DFT results

crystal, space group, method, remark, magnetic moment per formula unit [μB]
trigonal Ta2CdSr3O9, "P-3m1, no. 164", r2SCAN, -, 0.00
trigonal Mo4KC14S8, "P3, no. 143", r2SCAN+rVV10, -, 0.00
LaNi5Sn, P63/mmc, r2SCAN, -, 0.00
monoclinic AlGaGeO5, "P2_1/c, no. 14", r2SCAN, -, 0.00
L10 MnGa, P4/mmm, r2SCAN, -, 0.00
triclinic V5Li2O7, "P-1, no. 2", r2SCAN, -, 0.00
hexagonal Fe2Si (diiron silicide), "P-62m, no. 189", LDA, -, 3.86
Chevrel-phase NpMo6Se8, R-3, MGGAC, other calculations of this phase find no net moment, 3.08